{"compound": "B3N2As", "space_group": "I-4m2", "method": "r2SCAN+rVV10", "unit cell volume (12 atoms) [Å³]": 98.06, "volume per atom [Å³]": 8.172}
{"compound": "Ti3Fe2Cu", "space_group": "P4/mmm", "method": "EAM (force field)", "unit cell volume [Å³]": 85.60, "number of atoms in the cell": 6}
{"compound": "SrSnN2", "space_group": "I-42d", "method": "PBEsol+D3(BJ)", "unit cell volume (16 atoms) [Å³]": 260.4, "volume per atom [Å³]": 16.27}
{"compound": "Pt4Cu3AgSb8", "space_group": "P-3m1", "method": "r²SCAN", "unit cell volume (16 atoms) [Å³]": 334.6}
{"compound": "PdAuCuIn", "space_group": "P-1", "method": "PET-MAD-S 1.6 (machine-learned potential)", "unit cell volume [Å³]": 64.12, "number of formula units Z": 1, "volume per atom [Å³]": 16.03}
{"compound": "NaLaTe2", "space_group": "R-3m", "method": "MACE-MPA-0+D3(BJ) (machine-learned potential)", "unit cell volume (hexagonal axes, 12 atoms) [Å³]": 396.2}
{"compound": "SrV4O9", "space_group": "P4/n", "method": "HSE06", "unit cell volume (Z = 2) [Å³]": 380.5}
{"compound": "ordered Ba0.5Sr0.5TiO3", "space_group": "Cm", "method": "r2SCANh", "unit cell volume [Å³]": 247.4, "number of atoms in the cell": 20}
{"compound": "tetragonal double perovskite Sr2GaSbO6", "method": "r²SCAN", "unit cell volume [Å³]": 243.9, "number of atoms in the cell": 20}
{"compound": "Cs4RhAuC4", "space_group": "P-3m1", "method": "PBE", "unit cell volume (Z = 1) [Å³]": 302.1}
{"compound": "Zn3In", "space_group": "P6_3/mmc", "method": "PBEsol", "unit cell volume (Z = 2) [Å³]": 137.9}
{"compound": "nickel monoaluminide", "space_group": "P-6m2", "method": "r²SCAN", "unit cell volume (Z = 1) [Å³]": 24.43, "volume per atom [Å³]": 12.21}